DFT results

According to DFT-r2SCAN, Y4Ru3Au [P4/mmm] has a plasma frequency of 4.62 eV, a root-mean-square Fermi velocity of 6.16 ×10⁵ m/s, a ρλ of 15.1 ×10⁻¹⁶ Ω m², a min. plasma freq. of 4.35 eV, a plasma frequency along the direction where it is highest of 5.11 eV and a product of bulk resistivity and mean free path (ρ0λ) along the optimal axis of 13.2 ×10⁻¹⁶ Ω m².

At the DFT-HSE06 level, NiAgPd2In2 [P3m1] (biaxially strained by +1% in the (11-20) plane) shows a computed bandgap of 0.00 eV.

At the HSE06 + spin-orbit coupling level, mobile electrons in cubic ZrO2 shows a thermopower at room temperature for a doping level of 1e+18 cm⁻³ of -553 μV K⁻¹, a thermopower at room temperature for a doping level of 1e+19 cm⁻³ of -356 μV K⁻¹, a thermopower at room temperature for a doping level of 1e+20 cm⁻³ of -169 μV K⁻¹ and a thermopower at room temperature for a doping level of 1e+21 cm⁻³ of -50 μV K⁻¹.

At the r2SCAN+U level, CaPuCl6 [R-3] shows a formation energy per atom of -2.28 eV per atom.

According to r2SCAN with HSE06 band edges, a Cr-for-Hf substitution in polar orthorhombic HfO2 [Pca21] has a double acceptor level (-/2-) above Ev of 4.43 eV, a double acceptor level (-/2-) below Ec of 1.65 eV, a transition level (2-/4-) above Ev of 5.81 eV and a transition level (2-/4-) below Ec of 0.27 eV.

At the r2SCAN+rVV10 level, UReO6 [P21/m] shows a formation energy per atom of -2.47 eV per atom.

At the DFT-r2SCAN level, Ga2(HPO3)3·4H2O [P21] shows an energy above the convex hull of 3 meV per atom, an atomisation energy per atom of 4.22 eV per atom and a theoretical density of 2.57 g cm⁻³.

At the r2SCAN + spin-orbit coupling level, Ti2MnPt9 [P4/mmm] shows a MAE per unit volume of 0.35 MJ/m³ and an E_MAE of 0.39 meV per magnetic atom.

According to r2SCAN + spin-orbit coupling, electrons in AgInGa4Te8 [C2] (remark: The undoped crystal's own electrons and holes change the coefficient by 10 μV/K or more up to 10¹⁸ per cm³ at 600 K and up to 10¹⁹ at 900 K, and the second set's often at heavier doping and lower temperature too. Those values hang on the gap, and on giving electrons and holes the same relaxation time. r2SCAN usually makes a gap too narrow. HSE06 gives these bands a gap of 0.75 eV) has a thermopower at 600 K for a doping level of 1e+18 cm⁻³ of -392 μV K⁻¹, a thermopower at 600 K for a doping level of 1e+19 cm⁻³ of -245 μV K⁻¹ and a thermopower at 600 K for a doping level of 1e+20 cm⁻³ of -98 μV K⁻¹.

According to DFT-r2SCAN, CaRu4Si2 [Cmmm] has an ε1 at 633 nm of 12 and an ε2 at 633 nm of 35.

According to r2SCAN+rVV10, the PtGaSi (101) surface [P4/nmm] (10.1 Å thick) has a computed bandgap of 0.00 eV.

According to DFT-r2SCAN, Pt2Ga3 on In2AsP (110) has an interfacial energy of 0.63 J m-2.